Computed values

Crystal, Symmetry, Theory, Remark, Result
Co1 Cu6 Pd5 Sn4, "Fmmm, #69", HSE, doubtful, unit cell volume (64 atoms) 967.2 Å³
alpha-SnO, "P4/nmm, #129", r2SCAN+D3(BJ), -, volume of the conventional unit cell (4 atoms) 68.86 Å³; volume per atom 17.21 Å³